First-principles data

Calculations on PtNi2CuAl2 (P4mm) with GGA-PBEsol yield a volume of the conventional unit cell (Z = 1) of 73.47 Å³ and a volume per atom of 12.24 Å³.
With r2SCAN meta-GGA, we obtain for SrLuPt2 (Pm-3m) a volume of the conventional unit cell of 353.8 Å³ and a number of formula units Z of 4.
Calculations on β-quartz SiO$_{2}$ with DFT-LDA yield a volume of the conventional unit cell of 120.6 Å³ and a number of formula units Z of 3.
With r2SCAN+rVV10, we obtain for epsilon-FeO(OH) (#31) a volume of the conventional unit cell (Z = 2) of 65.44 Å³.